Calculated properties

trigonal PbSi2CGe2 [#156], ε_biax = +2% in the (11-20) plane by DFT-r2SCAN → volume 21.0 Å³ per atom
monoclinic Hg3SnTe2F6 [#12] by r2SCAN+rVV10 → energy above hull 0.0 meV/atom, cohesive energy 3.07 eV/atom, density 7.48 g/cm³, formation energy with spin-orbit coupling -1.725 eV/atom
monoclinic Rh4Sn3P [#6] by DFT-r2SCAN → elastic constant (C44) 60.3 GPa, elastic constant (C55) 72.1 GPa, elastic constant (C66) 74.5 GPa, elastic constant (C15) -9.6 GPa, elastic constant (C25) 3.3 GPa, elastic constant (C35) 5.2 GPa
monoclinic La2InGaO6 [#14] by DFT-r2SCAN → mean on site force constant (La) 184 N/m, mean on site force constant (In) 297 N/m, mean on site force constant (Ga) 244 N/m, mean on site force constant (O) 158 N/m
orthorhombic CaIrGa3Al [#51] by DFT-r2SCAN → interband ε2 (3 eV) 19, interband ε2 (5 eV) 7.6
half-Heusler HfPtGe, at 5 GPa by DFT (LDA) → calculated band gap 1.24 eV
cubic Sc2RuRh [#225] by DFT-r2SCAN → states at the Fermi level per eV per atom of its element (Sc 3d) 0.39, states at the Fermi level per eV per atom of its element (Ru 4d) 0.34, states at the Fermi level per eV per atom of its element (Rh 4d) 0.20
orthorhombic BaVN2 [#64] by DFT-r2SCAN → net magnetic moment 0.00 μB per atom
D023 TiAl3, (114)-oriented surface by the study of adsorption in HSE06+D4 (starting from r2SCAN's structures) → adsorption energy of H by HSE06+D4 -0.67 eV, adsorption energy of N by HSE06+D4 -1.83 eV, adsorption energy of H less that of N by HSE06+D4 1.16 eV
monoclinic Mn2O(PO4) [#15] by r2SCAN+U → volume 11.3 Å³ per atom
NiAuCo3In [P-6m2] by TM → net magnetic moment 0.88 μB per atom
orthorhombic Sr2AuNpS5 [#36] by DFT-r2SCAN → states at the Fermi level per eV per atom of its element (Sr 4d) 0.032, states at the Fermi level per eV per atom of its element (Au 5d) 0.41, states at the Fermi level per eV per atom of its element (Np 6d) 0.040, states at the Fermi level per eV per atom of its element (Np 5f) 0.22, states at the Fermi level per eV per atom of its element (S 3p) 0.25
Sc4O [Pm-3m] by DFT-r2SCAN → unscreened plasma energy of free electrons 2.79 eV, lowest plasmon 7.86 eV, plasmonic quality −ε1/ε2 at 633 nm 0.08, sunlight absorbed by an opaque piece 49 %, daylight through a 10 nm film 34 %, mean interband ε2 from 800 to 2500 nm 25
monoclinic BiSb3Te3S3 [#8] by r2SCAN+rVV10 → layer step in vacuum level 0.43 eV, layer thickness between outermost nuclei 7.13 Å, layer spacing in the crystal 10.06 Å, shortest contact between layers 3.81 Å
monoclinic CdBH5 [#15] by HSE06+BSE → binding energy of the lowest direct exciton 0.643 eV, refractive index at 589 nm with excitons 2.059
tetragonal TaV5W2 [#139] by DFT-r2SCAN → volume 14.5 Å³ per atom
trigonal Ge2SSe2Te [#156], lattice parameters set to Pt2SSe2Te values by r2SCAN+rVV10 → mean distance to the nearest neighbour 2.603 Å, mean distance from the Ge site to its 6 nearest neighbours 2.621 Å
cubic VRuIrAl [#216] by DFT-r2SCAN → electrons per atom (filled shells, Al 3p) 2.3, band centre from the Fermi level (filled shells, Al 3p) -4.58 eV
LaGaOS2 [Pca21] by DFT-r2SCAN → electron Frohlich coupling 2.67, electron polaron binding 116 meV, electron polaron mass 2.7 m_e, hole Frohlich coupling 2.26, hole polaron binding 98 meV, hole polaron mass 1.9 m_e
monoclinic In2Se2S [#12], n-type carriers by r2SCAN + spin-orbit coupling → Seebeck coefficient at 300 K (doping 1e+18 per cm³) -264 μV/K, Seebeck coefficient at 300 K (doping 1e+19 per cm³) -104 μV/K, Seebeck coefficient at 300 K (doping 1e+20 per cm³) -83 μV/K, Seebeck coefficient at 300 K (doping 1e+21 per cm³) -33 μV/K
Y2WRu5B2 [P4/mbm] by DFT-r2SCAN → formation energy -0.46 eV per atom
Rh5Pt [Cmmm] by r2SCAN+DMFT at 600 K with a fixed double counting, paramagnetic → paramagnet's gap by DMFT 0.0 eV, mass enhancement by DMFT 1.20, electronic heat capacity coefficient γ by DMFT, per formula unit 22.5 mJ/(mol K²), largest instantaneous local moment along one axis by DMFT 1.29 μB, paramagnet's largest lasting local moment along one axis by DMFT 0.10 μB
triclinic CaSi2O5, point defect F_O, crystallographic site 2i, (x, y, z) = (0.07, 0.2, 0.39) by r2SCAN with HSE06 band edges → unpaired electrons (charge +1) 0.00, unpaired electrons (charge 0) 1, unpaired electrons (charge -1) 0.00
monoclinic La2NiPt [#11] by DFT-r2SCAN (remark: metallic, and in good metals electrons carry most of the heat) → bulk over shear modulus 4.22, longitudinal sound speed 3.24 km/s, transverse sound speed 1.38 km/s, mean sound speed 1.56 km/s, Debye temperature 160 K, minimum lattice thermal conductivity 0.40 W/(m K)